Calculated properties

Q: What does SOGGA11 give for Ga5InCu2P4S4 [I-42m]?
A: The volume of the conventional unit cell (32 atoms) is 648.1 Å³.

Q: What does PBEsol give for In3GaAs4 [Pmn2_1]?
A: The volume of the conventional unit cell is 427.3 Å³, the number of formula units Z is 2 and the volume per atom is 26.71 Å³.

Q: What does PBEsol give for GaZnLa2 [P4/mmm]?
A: The volume of the conventional unit cell is 101.2 Å³ and the number of atoms in the cell is 4.

Q: What does PBEsol+D3 give for PbCs2F2Cl4 [I4/mmm]?
A: The volume of the conventional unit cell (Z = 2) is 505.0 Å³.

Q: What does PBE give for ScTiRe2 [Fm-3m]?
A: The volume of the conventional unit cell (16 atoms) is 257.1 Å³ and the volume per atom is 16.07 Å³.

Q: What does PET-OMAD-S (machine-learned potential) give for PbBeSb2 [I-42d]?
A: The volume of the conventional unit cell is 457.1 Å³ and the number of atoms in the cell is 16.

Q: What does r2SCAN give for MoC2 [P6_222]?
A: The volume of the conventional unit cell (9 atoms) is 78.80 Å³.

Q: What does r2SCAN give for TiTaRu2 [P4/mmm]?
A: The volume of the conventional unit cell (Z = 1) is 60.10 Å³.

Task: estimate the PET-OMAD-S (machine-learned potential) result for MoBaS4 [I4_1/a].
Answer: volume of the conventional unit cell 649.5 Å³ and number of atoms in the cell 24

Q: What does r2SCAN+rVV10 give for LaAsSe [Pnma]?
A: The volume of the conventional unit cell (Z = 4) is 305.6 Å³.

Q: What does PBEsol give for CdF2 (cadmium(II) fluoride) [P3_121]?
A: The volume of the conventional unit cell (Z = 3) is 117.3 Å³.

Q: What does r2SCAN give for Nb3Ta4 [P6/mmm]?
A: The volume of the conventional unit cell is 129.1 Å³ and the number of formula units Z is 1.

Q: What does OFR2 give for SrPtZn2Ga [Imm2]?
A: The volume of the conventional unit cell is 196.6 Å³ and the number of formula units Z is 2.

Q: What does r2SCAN+U give for Fe4K13O17 [P-1]?
A: The volume of the conventional unit cell is 597.7 Å³ and the number of formula units Z is 1.

Task: estimate the PBEsol result for NiSi [Pmmn].
Answer: volume of the conventional unit cell (Z = 2) 45.48 Å³

Task: estimate the PET-OMAD-S (machine-learned potential) result for RuRh [C2].
Answer: volume of the conventional unit cell (Z = 6) 160.5 Å³